## Y2SnSb in Cmcm
r2SCAN+rVV10 results
nearest neighbours (Y–Sb): 2.98 Å
nearest neighbours (Sn–Sn): 3.08 Å

## monazite-type praseodymium vanadate
DFT-r2SCAN results
shear modulus: 46.0 GPa
Young's modulus: 121 GPa
Poisson ratio: 0.32
density: 5.20 g/cm³
hydrostatic bulk modulus: 110 GPa
universal anisotropy index: 0.99
experiment: PrVO4 (I41/amd): density 4820 kg/m³

## olivine-type NaTbGeO4, T = 600 K
DFT-r2SCAN results
lattice thermal conductivity: 2.2 W/(m K)
isotopically pure lattice thermal conductivity: 2.2 W/(m K)
lattice thermal conductivity in 100 nm grains: 1.9 W/(m K)
lattice thermal diffusivity: 0.81 mm²/s
isochoric heat capacity: 2.75 MJ/(m³ K)
heat capacity weighted anharmonic linewidth percent of frequency: 4.9

## C10H8N4O2 in P2_1/c, No. 14
r2SCAN+rVV10 results
distance to the next valence band: 0.00 eV

## amorphous Hf71Ti29 oxide
r2SCAN with HSE06's shift results
remark: a learned potential made the glass
computed Tauc gap: 4.299 eV
refractive index at 633 nm: 2.182

## AgCdAlTe3 in I-42d, No. 122
DFT-r2SCAN results
bulk modulus: 45 GPa

## HfAu4Zn3 in P4/mmm, No. 123
r2SCAN+SOC results
energy of formation: -0.32 eV per atom

## Pd9PtCu2 in P4/mmm, No. 123
DFT-r2SCAN results
bulk modulus: 185 GPa